At the r2SCAN level, monoclinic Bi5CuS8 in C2 shows a volume of 24.8 Å³/atom.